| Formula | Method | Interface energy [J/m²] |
|---|---|---|
| PtSi on top of AlGaAs2(110) | DFT-r2SCAN | 0.81 |
| CrP2 on top of AlGaN2(10-10) | DFT-r2SCAN | 2.27 |
| Ni3Sn4 on ZnO(0001) | DFT-r2SCAN | 1.00 |
| PdSn4 on top of AlN(0001) | DFT-r2SCAN | 1.60 |